Computed values

## amorphous AlHfSiOx (Al:Hf:Si = 76:15:9)
r2SCAN+rVV10 results
remark: a learned potential made the glass
mean Born effective charge of aluminum: 2.84 e
mean Born effective charge of hafnium: 4.54 e
mean Born effective charge of oxygen: -1.92 e
mean Born effective charge of silicon: 3.26 e

## GaMnCs2S4 [Fddd, No. 70]
r2SCAN+rVV10 shifted to the HSE06 gap results
calculated onset–gap separation (E_onset − E_gap): 0.02 eV
energy at which direct absorption first reaches 10 per micrometre: 2.46 eV
direct absorption coefficient at 589 nm: 2.3 per μm
ideal PCE at 0.5 μm absorber thickness (direct transitions only): 31.0 %